Simulation summary

| compound | space group | method | result |
|---|---|---|---|
| MgCu2SiS4 | Pmn21 | DFT-HSE06 | unit cell volume (Z = 2) 302.0 Å³ |
| K2CdSiO4 | I-4 | r²SCAN+D3(BJ)-ATM | unit cell volume 248.4 Å³; number of formula units Z 2 |